Simulation summary

compound & space group & method & total magnetic moment [μB/formula unit] \\
\hline
Na4WMo3O14 & P1 & r2SCAN+rVV10 & 0.00 \\